Formula; Space group; Functional; Distance to the convex hull [meV atom⁻¹]; Atomization energy per atom [eV/atom]; DOS at the Fermi level [per eV per atom]; Unrenormalised electronic heat capacity coefficient [mJ/(mol K²)]; Crystal density [g/cc]
hexagonal MgNi3In2; No. 191; r²SCAN; 46; 3.57; 0.44; 6.24; 7.14